HSE06 hybrid DFT gives ZnSiAs2 [R3m] (under biaxial strain of +2% in the (11-20) plane) a cell volume per atom of 22.6 A^3/atom. optB86b-vdW predicts that the neutral Nb_{Ru} defect (next to 8 Nb and 6 Ru) in Nb4Ru5Zn intermetallic [P4/mmm] (40-atom simulation cell, with respect to the elemental phases) (remark: doubtful: it includes the strain energy of another functional's geometry) has a formation energy of -0.37 eV. HSE06 hybrid DFT gives the potassium terbium sulfide KTbS2 [R-3m] (remark: 4f levels left out) a calculated smallest valence-to-conduction band separation at the same k-point of 3.95 eV. r2SCAN meta-GGA predicts that Au5As3 [Amm2] has a N(E_F) of 0.27 per eV per atom. r2SCAN+rVV10 with HSE06 band edges predicts that P31c Si3N4(10-10) on Pnnm CaBr2(010) has a barrier height for holes going from the film to the substrate of 1.32 eV and a barrier height for electrons going from the substrate to the film of 1.58 eV. r2SCAN meta-GGA predicts that Mg2BeCd3Te6 [P3m1] (-1% biaxial strain in the (0001) plane) has a hole eff. mass (directional harmonic avg.) of 0.344 m_e, an E(ε) − E(0) of 1.593 meV/atom and an average in-plane stress (σ_xx + σ_yy)/2 (tensile > 0) of -0.722 GPa. r2SCAN with HSE06 band edges gives the Al_{Si} defect in zircon-type ZrSiO4 (remark: further charges may be stable) a photoluminescence linewidth at room temperature for recombination of a conduction-band electron with the defect in charge state 0 of 0.69 eV. DFT (PBEsol) gives the barium copper manganese sulfide BaCuMnS3 [P2_1/m] a mean first-shell distance ⟨R⟩ for the S site of 2.413 Å. r2SCAN+rVV10 gives Ba3SrAu2 intermetallic [C2/m] a plasma energy ħω_p of 2.24 eV, a v_F,rms of 3.16 ×10⁵ m/s, a ρ_0 × λ of 33.3 ×10⁻¹⁶ Ω m², a lowest Drude plasma frequency of 1.99 eV, a maximum plasma frequency of 2.48 eV and a best-axis ρλ of 28.5 ×10⁻¹⁶ Ω m². r2SCAN meta-GGA predicts that CaAg4Al2 intermetallic [I4/mmm] has a cell volume per atom of 18.5 A^3/atom. r2SCAN meta-GGA gives Ba6NiAg3 [P21/c] a Ba 5d partial density of states at the Fermi level per eV per Ba atom of 0.75, a Ni 3d partial density of states at the Fermi level per eV per Ni atom of 0.16 and an Ag 4d partial density of states at the Fermi level per eV per Ag atom of 0.017. r2SCAN meta-GGA predicts that CaY2GeC [P4/mmm] has an average atomic basin volume of calcium from Bader analysis of 13.8 Å³, an average atomic basin volume of yttrium from Bader analysis of 17.2 Å³, an average atomic basin volume of germanium from Bader analysis of 44.8 Å³ and an average atomic basin volume of carbon from Bader analysis of 19.9 Å³. HISS predicts that the barium magnesium telluride BaMgTe2 [Pnma] has a calculated energy band gap of 2.64 eV. DFT (PBEsol) predicts that the cadmium magnesium zinc sulfide Cd2Mg3ZnS6 [P1] has a min. optical phonon freq. at Γ (imag. as negative) of 53.13 cm^-1, an average electronic part of the relative permittivity of 5.053 and a directionally averaged long-wavelength refractive index of 2.248. r2SCAN meta-GGA gives Cs3AgTe2O8 [P-3m1] an average atomic basin volume of cesium from Bader analysis of 34.0 Å³, an average atomic basin volume of silver from Bader analysis of 19.3 Å³, an average atomic basin volume of tellurium from Bader analysis of 13.0 Å³ and an average atomic basin volume of oxygen from Bader analysis of 18.2 Å³. r2SCAN+DMFT at 600 K with a fixed double counting, paramagnetic gives FeNi2Ge2As [Pnma] (double counting: fixed, bands: r2scan, kelvin: 600) an energy gap from paramagnetic DMFT of 0.0 eV, a largest dynamically screened local magnetic moment along a single axis in the paramagnetic phase (DMFT) of 0.74 μ_B and a largest instantaneous local magnetic moment along one axis from DMFT of 1.84 μ_B. r2SCAN meta-GGA predicts that the calcium hafnium rhodium arsenide Ca2HfRh4As3 [P-4m2] has a ρλ along the worst axis of 28.5 ×10⁻¹⁶ Ω m². r2SCAN meta-GGA predicts that Ba3La2(CO3)5F2 [C2/m] has an energy above hull (E_hull) of 0.0 meV/atom, an energy of cohesion of 6.25 eV per atom and a crystal density of 4.70 g/cc. r2SCAN meta-GGA gives Pb3CdSSe3 [P4mm] an E_form of -0.64 eV per atom. r2SCAN+rVV10 gives the lanthanum carbide LaC [C2/m] a R(450 nm) of 28 %, a R(550 nm) of 43 %, a R(633 nm) of 52 % and a R(650 nm) of 52 %. r2SCAN meta-GGA predicts that the (100) facet of Y8Ag2Ga intermetallic [C2/m] (8.4-Å-thick slab) has a DOS near E_F (about ±0.2 eV) of 1.130 states/eV per atom. r2SCAN meta-GGA gives Al8Hf3N12 [P31m] a ΔE vs. competing phases of 134 meV/atom. r2SCAN with HSE06 band edges predicts that the As_{Si} defect in γ-Si3N4 [Fd-3m] (Wyckoff position 8a (0.12, 0.12, 0.12)) (remark: further charges may be stable) has a no. of unpaired e⁻ (charge +1) of 0.00 and a no. of unpaired e⁻ (charge 0) of 1. r2SCAN meta-GGA gives Zr4PN3 [P6_3/mmc] an E_form of -1.77 eV per atom.